Computed values

FeSb8(BF4)7F36 in Pm; r2SCAN+rVV10 (remark: the magnetic order is undecided); maximum on-site magnetic moment: 3.75 μ_B
CuMn5(PO4)4 in P21; r2SCAN+U; number of electrons in occupied 2p states per O atom: 5.1; VBM-referenced center of mass of the occupied O 2p partial DOS: -4.37 eV
CrV3Hf2 in R-3m, #166; r2SCAN; mean Bader atomic volume of hafnium: 16.5 Å³; mean Bader atomic volume of vanadium: 15.9 Å³; mean Bader atomic volume of chromium: 17.9 Å³
AuPt3LaB in P6/mmm, #191; r2SCAN; ε_1 at 633 nm: -2.7; ε″(633 nm): 18
Cu2AuSi in Pmmm; r2SCAN; absorptive part of the interband relative permittivity at 0.5 eV: 59; absorptive part of the interband relative permittivity at 0.75 eV: 61; absorptive part of the interband relative permittivity at 1 eV: 47; absorptive part of the interband relative permittivity at 1.25 eV: 32; absorptive part of the interband relative permittivity at 1.5 eV: 23; absorptive part of the interband relative permittivity at 2 eV: 15
cubic ScF3, n-type conduction; r2SCAN + spin-orbit coupling; maximum PF/τ at 300 K: 40 ×10¹⁰ W/(m K² s); maximum PF/τ at 600 K: 73 ×10¹⁰ W/(m K² s); maximum PF/τ at 900 K: 94 ×10¹⁰ W/(m K² s)
SnIrSc in P6_3/mmc, #194; r2SCAN; calculated E_g: 0.0 eV
72ZnO–18SnO2–10HfO2 glass (mol%); r2SCAN with HSE06's shift (remark: a learned potential made the glass); refractive index at 633 nm: 2.036
C7H12N6 in P-1, #2; r2SCAN+rVV10; convex hull distance ΔE_hull: 202 meV/atom; cohesive energy: 4.47 eV per atom; ρ_calc: 1.52 g/cm3
Ba5(AsO4)3S in P21/m; r2SCAN; 46 component of the elastic stiffness tensor in Voigt notation: -1.1 GPa
Ni3Ag3TeO8 in C2/m, #12; HSE06; calculated E_g: 0.0 eV
Pd5Sr6O15 in C2, #5, point defect F_{O}, direct coordinates 0.14 0.85 0.85, Wyckoff symbol 4c; r2SCAN with HSE06 band edges; (+/0) defect level above the top of the valence band: 1.31 eV; (+/0) defect level below the bottom of the conduction band: 1.24 eV; (0/−) defect level above the top of the valence band: 1.65 eV; (0/−) defect level below the bottom of the conduction band: 0.90 eV
Nb2CuSb3 in P-4m2, #115; PET-OMat-S (machine-learned potential); volume per atom: 20 Å³/atom
MoW4Ta2 in R-3m, #166; r2SCAN; mean imaginary part of the interband dielectric function from 800 to 2500 nm: 39
In3Mg3Y2 in Pmmm, #47; r2SCAN; L* value: 82; CIELAB a*: -2; b*: 2; C* (CIELAB color): 3
(101)-oriented GaAgTeS surface in I2_12_12_1, #24, Ag-terminated, with S beneath, from the bulk band edges; HSE06; E_vac − E_VBM: 5.8 eV